DFT results

## manganese tungsten fluoride (MnWF6) (R-3, #148)
r²SCAN+U shifted to the HSE06 gap results
real part of the refractive index at 589 nm with the electric field perpendicular to c: 1.60
index of refraction for c-polarized light (589 nm): 1.64

## magnesium cadmium oxide (MgCdO2) (Cm, #8)
r²SCAN shifted to the HSE06 gap results
principal refractive index at 589 nm (24° from a): 1.99
589 nm refractive index for polarization 14° off the c-axis: 2.01
real part of the refractive index for E ∥ b at 589 nm: 2.01